Computed values

Task: estimate the r2SCAN+rVV10 with HSE06 band edges result for Tm on Ba's site in Ba2SiSe4 (P21/m) (site 2e at 0.21 0.25 0.04, in the growth that favours it most).
Answer: formation energy at the VBM for charge state +1 -0.64 eV, formation energy at the VBM for charge state -1 4.51 eV, formation energy at the VBM for charge state -2 7.57 eV and formation energy at the VBM for charge state -3 10.12 eV

Task: estimate the r2SCAN with HSE06 band edges result for Sr on the Ba site (Sr(Ba)) in Ba₂SrTeO₆ (No. 148) (Δμ at the growth limit of lowest defect ΔH_f) (remark: further charges may be stable).
Answer: formation energy at the VBM for charge state 0 0.18 eV